Simulation summary

Au$_3$PdW (Cm) by PBEsol+DMFT → electronic specific-heat coefficient γ 13.555 mJ/(mol K²)
Mn$_5$Fe$_2$ (Immm) by PBEsol+DMFT → electronic specific-heat coefficient γ 50.512 mJ/(mol K²)
MnIr$_5$ (Pm), P = 4 GPa by PBEsol+DMFT → electronic specific-heat coefficient γ 26.226 mJ/(mol K²)
Sn$_3$Cu$_7$Ni$_2$ (P3m1) by PBEsol+DMFT → electronic specific-heat coefficient γ 9.41 mJ/(mol K²)
NiFe$_2$ (Immm) by PBEsol+DMFT → electronic specific-heat coefficient γ 37.71 mJ/(mol K²)
Rh$_2$B (001) surface (Pnnm), 4.7-Å-thick slab by PBEsol+DMFT → electronic specific-heat coefficient γ 20.850 mJ/(mol K²)
Nb$_5$HfC$_3$N$_3$ (P3m1) by PBEsol+DMFT → electronic specific-heat coefficient γ 11.38 mJ/(mol K²)
ZrFe$_6$Ge$_4$ (0001) surface (R-3m), 13.1-Å-thick slab by PBEsol+DMFT (remark: not the ground state) → electronic specific-heat coefficient γ 348.0 mJ/(mol K²)
Al$_2$Co$_5$Ti$_3$ (P4/mmm), +2.4% biaxial (001) strain at constant perpendicular cell length by PBEsol+DMFT → electronic specific-heat coefficient γ 37.82 mJ/(mol K²)
Ni$_2$Co$_3$Mo$_3$ (Pmm2) by PBEsol+DMFT → electronic specific-heat coefficient γ 71.792 mJ/(mol K²)
Ca6NiAs2 (P-62m) by PBEsol+DMFT → electronic specific-heat coefficient γ 14.445 mJ/(mol K²)
GaRu$_2$ (P2$_1$/m) by PBEsol+DMFT → electronic specific-heat coefficient γ 6.399 mJ/(mol K²)
Ga$_2$Ni$_3$Y (Cmmm) by PBEsol+DMFT → electronic specific-heat coefficient γ 14.988 mJ/(mol K²)
Ni$_8$Sb (001) surface (I4/mmm), 3.6-Å-thick slab by PBEsol+DMFT → electronic specific-heat coefficient γ 237.96 mJ/(mol K²)
TiTa4Fe5 (P4/mmm), -1.2% biaxial strain in the (001) plane by PBEsol+DMFT → electronic specific-heat coefficient γ 72.83 mJ/(mol K²)
AlWMo$_2$ (Fm-3m) by PBEsol+DMFT → electronic specific-heat coefficient γ 9.304 mJ/(mol K²)
MgPt4PdSb (P4/mmm), -1.5% biaxial strain in the (001) plane by PBEsol+DMFT → electronic specific-heat coefficient γ 5.082 mJ/(mol K²)
VZr$_2$N$_2$ (110) surface (C2/m), 12.3-Å-thick slab by PBEsol+DMFT → electronic specific-heat coefficient γ 8.820 mJ/(mol K²)
TaCo2B4 (Immm), (001) surface, 6.2 Å film by PBEsol+DMFT → electronic specific-heat coefficient γ 16.443 mJ/(mol K²)
Rh$_2$CoTe$_4$, (001)-cut slab, thickness t ≈ 12 Å (ordered-cell indices) by PBEsol+DMFT → electronic specific-heat coefficient γ 15.876 mJ/(mol K²)
Ni2C (P63/mmc) by PBEsol+DMFT → electronic specific-heat coefficient γ 1.986 mJ/(mol K²)
NbYSi (P4/nmm) by PBEsol+DMFT → electronic specific-heat coefficient γ 10.755 mJ/(mol K²)
Ni8Ga (I4/mmm) by PBEsol+DMFT → electronic specific-heat coefficient γ 86.805 mJ/(mol K²)
C15 V$_2$Ta by PBEsol+DMFT → electronic specific-heat coefficient γ 17.571 mJ/(mol K²)
IrFe$_3$ (100) surface (Pmmn), 6.0-Å-thick slab by PBEsol+DMFT → electronic specific-heat coefficient γ 42.92 mJ/(mol K²)
Al$_2$PtTi (P4/mmm), in the unit cell of TiNiAl$_2$ by PBEsol+DMFT → electronic specific-heat coefficient γ 2.976 mJ/(mol K²)
CuNb$_2$Ti (P4mm) by PBEsol+DMFT → electronic specific-heat coefficient γ 10.124 mJ/(mol K²)
Co2IrNi3Ga2 (P-4m2), -0.75% biaxial strain in the (001) plane by PBEsol+DMFT → electronic specific-heat coefficient γ 79.688 mJ/(mol K²)
FeGe$_2$, (100)-cut slab, ca. 9 Å thick, outermost germanium exchanged for lead by PBEsol+DMFT → electronic specific-heat coefficient γ 23.778 mJ/(mol K²)
Pt$_2$PdSi$_4$ (R-3m), -2.4% equibiaxial strain in (0001) by PBEsol+DMFT → electronic specific-heat coefficient γ 5.754 mJ/(mol K²)
FeTiH (Pmma) by PBEsol+DMFT → electronic specific-heat coefficient γ 5.328 mJ/(mol K²)
ScTiV2P2 (I4mm), on the lattice of ScZrV2P2 by PBEsol+DMFT → electronic specific-heat coefficient γ 7.104 mJ/(mol K²)